Q: What does PBE give for MnZn5O6 [Cm] (remark: not the ground state)?
A: The magnetic moment is 4.93 μB/formula unit.

Q: What does r²SCAN give for OsIrB2 [P-6m2]?
A: The magnetic moment is 0.00 μB/formula unit.

Q: What does mBEEF give for Mn$_4$NiC$_2$As [P-6m2] (remark: another spin order may be lower)?
A: The net magnetic moment per formula unit is 9.87 μB.

Q: What does PBEsol give for ScHfZnGa$_3$Al$_{10}$ [P4mm]?
A: The magnetic moment is 0.00 μB per formula unit.

Q: What does r²SCAN give for BaPtSe$_3$ [P6$_3$/mmc]?
A: The net magnetic moment per formula unit is 0.00 μB.

Task: estimate the AM05 result for KTiCl$_3$ [P6$_3$/mmc] (remark: doubtful; other calculations of this phase find no net moment).
Answer: net magnetic moment 1.17 μB/formula unit

Task: estimate the HSE06 result for KYW2O8 [C2/m].
Answer: total spin moment 0.00 μB per formula unit

Task: estimate the PBEsol result for CrFeIr2 [I-4m2] (remark: doubtful).
Answer: total magnetic moment per formula unit 0.10 μB

Task: estimate the optPBE-vdW result for MnPt2 [C2/m].
Answer: net magnetic moment 0.00 μB per formula unit

Q: What does GAM give for Fe14AlGa [Cmmm]?
A: The magnetic moment per formula unit is 35.14 μB.

Task: estimate the r²SCAN result for Fe3MnPtNi [P4mm] (remark: another spin order may be lower).
Answer: total spin moment 12.48 μB per formula unit

Q: What does r²SCAN give for Sr2SbI [P63/mmc]?
A: The total magnetic moment is 0.00 μB per formula unit.

Task: estimate the r²SCAN result for Mn$_3$RhPd$_{12}$ [P4/mmm].
Answer: magnetic moment 17.69 μB/formula unit

Task: estimate the PBE result for HfMn6Sn4Ge2 [P6/mmm] (remark: another spin order may be lower).
Answer: total spin moment 12.33 μB/formula unit

Task: estimate the r²SCAN result for PdAg [Fd-3m].
Answer: total spin moment 0.00 μB per formula unit

Q: What does vdW-DF2 give for rutile osmium dioxide?
A: The net magnetic moment is 0.00 μB/formula unit.

Q: What does HSEsol give for HfFe$_2$Al [Immm] (remark: doubtful: the run may have ended in a false, metastable or unconverged electronic or spin state; another spin order may be lower)?
A: The total magnetic moment is 1.0 μB/formula unit.

Q: What does r²SCAN give for zinc metavanadate (ZnV$_2$O$_6$) [P-1]?
A: The net magnetic moment is 0.00 μB per formula unit.

Q: What does r²SCAN give for CoVO$_4$ [Pnc2]?
A: The total spin moment per formula unit is 0.00 μB.

Q: What does TASK give for Cu$_2$MnGeS$_2$Te$_2$ [Fmm2] (remark: other calculations of this phase find no net moment)?
A: The total magnetic moment is 5.00 μB/formula unit.

Q: What does r²SCAN give for Ca$_3$Zr$_4$As$_3$ [P4/nmm] (remark: the magnetic order is undecided)?
A: The magnetic moment is 0.01 μB/formula unit.

Task: estimate the r²SCAN result for Sc$_3$Ni$_5$ [Cmmm].
Answer: net magnetic moment per formula unit 0.00 μB

Task: estimate the r²SCAN result for HgUO$_4$ [Cmmm].
Answer: net moment 0.00 μB/formula unit

Q: What does r²SCAN give for Cs$_2$IrClBr$_5$ [I4mm] (remark: another spin order may be lower)?
A: The net magnetic moment is 1.00 μB per formula unit.

Q: What does r2SCAN+rVV10 give for Cu$_2$Al$_2$Te$_3$Se [C2]?
A: The total magnetic moment per formula unit is 0.00 μB.

Task: estimate the r2SCAN+rVV10 result for NiAuTe [C2/m].
Answer: net moment 0.00 μB per formula unit

Task: estimate the r2SCAN+rVV10 result for V5Mo4Al [P4/mmm].
Answer: net moment 0.00 μB per formula unit

Task: estimate the r²SCAN result for NiRh$_4$Zn$_3$ [Pmmm].
Answer: total spin moment per formula unit 0.00 μB

Task: estimate the PBEsol result for ZrMnGaC [P-6m2] (remark: another spin order may be lower).
Answer: total magnetic moment 1.26 μB per formula unit

Task: estimate the optB88-vdW result for Sr$_2$OsRhO$_6$ [R-3] (remark: another spin order may be lower).
Answer: magnetic moment 2.78 μB/formula unit

Q: What does PBE+U give for Rb2FeAs2O7 [Cc]?
A: The magnetic moment per formula unit is 0.00 μB.

Q: What does r²SCAN give for Li$_3$Mn$_2$Fe$_3$O$_8$ [Pc]?
A: The total spin moment per formula unit is 5.00 μB.